We ran HSE on antisite Si on the C sublattice paired with C-site B in 4H-silicon carbide and found that its net spin moment (charge +1) is 0 μB, its net spin moment (charge 0) is 1 μB and its net spin moment (charge -1) is 0 μB.
We ran HSE on N-site P paired with Ga-site Li in wurtzite gallium(III) nitride (remark: Li_Ga–P_N(+2) can rearrange into a lower defect; Li_Ga–P_N can rearrange into a lower defect) and found that its net spin moment (charge +2) is 0 μB.
When interstitial O next to interstitial O in bixbyite In2O3 (Ia-3) is calculated with HSE, the net spin moment (charge +2) is 0 μB, the net spin moment (charge +1) is 1 μB, the net spin moment (charge 0) is 0 μB and the net spin moment (charge -2) is 0 μB.